First-principles data

Heusler MgPd2Sb by r2SCAN+rVV10 → volume of the unit cell 269.9 Å³, number of atoms in the cell 16, volume per atom 16.87 Å³
K2HF in P4/mmm by r2SCAN → volume of the unit cell (4 atoms) 80.64 Å³
BiAlO3 in R-3c by revPBE+D3(BJ) → volume of the unit cell (hexagonal axes) 323.8 Å³, number of atoms in the cell 30, volume per atom 10.79 Å³
BaIr2BP in I4mm, #107 by vdW-DF → volume of the unit cell 195.2 Å³, number of formula units Z 2
CaIr2O6 in P-31m, #162 by MACE-MPA-0 (machine-learned potential) → volume of the unit cell 122.2 Å³, number of atoms in the cell 9
YScO2(O2) in Cm, #8 by r2SCAN → volume of the unit cell 140.8 Å³, number of formula units Z 2
Y2BiO2 in I4/mmm, #139 by HSE12s → volume of the unit cell (Z = 2) 200.4 Å³
Pd4Al in I4/m, #87 by PBEsol → volume of the unit cell (Z = 2) 144.0 Å³
PbPtF4 in I4/mcm, #140 by r2SCAN+rVV10 → volume of the unit cell (24 atoms) 375.8 Å³
Os2Ge3 in Pbcn, #60 by r2SCAN → volume of the unit cell (Z = 8) 616.4 Å³
LaLuV2O8 in I-4m2, #119 by PET-OMAD-S (machine-learned potential) → volume of the unit cell (Z = 2) 341.0 Å³
sulvanite-type copper vanadium selenide by PBEsol → volume of the unit cell (Z = 1) 167.9 Å³
ZrTiTa2Nb4Ge4 in I4mm, #107 by PET-OMAD-S (machine-learned potential) → volume of the unit cell 408.4 Å³, number of atoms in the cell 24
Nb6N7 in R-3 by PBEsol → volume of the unit cell (hexagonal axes, Z = 3) 425.9 Å³, volume per atom 10.92 Å³
TiNbGaC in P-6m2 by PBEsol → volume of the unit cell 109.4 Å³, number of atoms in the cell 8
Si3C2Ge in I-4m2 by PET-OMAD-S (machine-learned potential) → volume of the unit cell 158.3 Å³, number of formula units Z 2
Ba6NiCu in P-31c, #163 by BEEF-vdW → volume of the unit cell (Z = 2) 807.0 Å³
TaWMo3As5 in P3m1, #156 by PET-OMAD-S (machine-learned potential) → volume of the unit cell 160.2 Å³, number of formula units Z 1, volume per atom 16.02 Å³
YFeNi4O8 in F-43m, #216 by PBE → volume of the unit cell (56 atoms) 610.1 Å³, volume per atom 10.89 Å³
GeSiO4 in Cmmm, #65 by PBE → volume of the unit cell 107.1 Å³, number of formula units Z 2
LiCaCu4 in P-6m2, #187 by PBE → volume of the unit cell 94.20 Å³, number of atoms in the cell 6
Li2SrPH in Cmcm by r2SCAN → volume of the unit cell (Z = 4) 323.1 Å³
wurtsalt ZnZrN2 in P3m1, #156 by PET-MAD-S 1.6+D3(BJ) (machine-learned potential) → volume of the unit cell 48.43 Å³, number of atoms in the cell 4
platinum(II) iodide (PtI2) in Cmce, #64 by r2SCAN → volume of the unit cell (Z = 28) 3073 Å³, volume per atom 36.58 Å³
BaSr3Ti4O12 in P4/mmm, #123 by r2SCAN+rVV10 → volume of the unit cell (20 atoms) 240.8 Å³
BeTi4O9 in C2/c, #15 by r2SCAN → volume of the unit cell (Z = 4) 566.2 Å³, volume per atom 10.11 Å³
monoclinic strontium chromate by r2SCANh → volume of the unit cell 341.5 Å³, number of atoms in the cell 24
CrTaC2 in P-6, #174 by LDA → volume of the unit cell (Z = 3) 121.9 Å³
α-cristobalite silica by Tersoff (force field) → volume of the unit cell (Z = 4) 183.7 Å³, volume per atom 15.31 Å³
AcTlTe2 in R-3m, #166 by PET-MAD-S 1.6 (machine-learned potential) → volume of the unit cell (hexagonal axes) 488.2 Å³, number of atoms in the cell 12
WMoS4 in P-6m2, #187 by PBE+D3(BJ) → volume of the unit cell 104.0 Å³, number of formula units Z 1, volume per atom 17.34 Å³
InSc5GaN7 in Cm, #8 by PBEsol → volume of the unit cell 312.7 Å³, number of formula units Z 2